{"compound": "HfMnSi", "space_group": "Pnma", "method": "r²SCAN", "maximum on-site magnetic moment [μ_B]": 3.06, "volume magnetization μ0M [T]": 0.00, "absolute value of the spin polarization at EF [%]": 0.00, "energy of the lowest non-ferromagnetic order relative to the ferromagnetic state [meV per magnetic atom]": -65}